{"formula": "tetragonal NbAu4", "sg": "I4/m", "xc": "PET-OMat-S (machine-learned potential)", "unit-cell volume [Å³]": 178.1, "number of formula units Z": 2, "volume per atom [Å³]": 17.81}
{"formula": "rhombohedral Hf5CN4", "sg": "R-3m", "xc": "GGA-PBE", "unit-cell volume (hexagonal axes) [Å³]": 355.5, "number of formula units Z": 3}
{"formula": "monoclinic Ti6AlIn2N3", "sg": "C2/m", "xc": "DFT-LDA", "unit-cell volume [Å³]": 319.8, "number of atoms in the cell": 24}
{"formula": "rhombohedral CdCl2", "sg": "R-3m", "xc": "LAK", "unit-cell volume (hexagonal axes) [Å³]": 233.4, "number of atoms in the cell": 9}
{"formula": "orthorhombic ScVTe10", "sg": "Amm2", "xc": "PBE+D3(BJ)", "unit-cell volume [Å³]": 737.4, "number of atoms in the cell": 24}
{"formula": "Mg2SeTe", "sg": "I-42d", "xc": "HSE", "unit-cell volume [Å³]": 475.6, "number of atoms in the cell": 16}
{"formula": "rhombohedral Au8SF6", "sg": "R-3", "xc": "GGA-PBEsol", "unit-cell volume (hexagonal axes, Z = 3) [Å³]": 713.4}
{"formula": "orthorhombic EuPtSb", "sg": "Pnma", "xc": "r²SCAN", "unit-cell volume (Z = 4) [Å³]": 280.6, "volume per atom [Å³]": 23.38}